First-principles data

formula; space group; functional; d(log moment)/d(log volume); bulk modulus −V(∂P/∂V) [GPa]
CrMn2Fe; P4/mmm; r2SCAN; 1.09; 108
Ti4SnSb; I4mm; r2SCAN; 3.06; 109